{"compound": "AgAlS4Sn", "space_group": "I-4, No. 82", "method": "HISS", "unit cell volume [Å³]": 338.4, "number of formula units Z": 2, "volume per atom [Å³]": 24.17}
{"compound": "MgHfNi2", "space_group": "P4/mmm", "method": "r²SCAN", "unit cell volume (4 atoms) [Å³]": 60.80}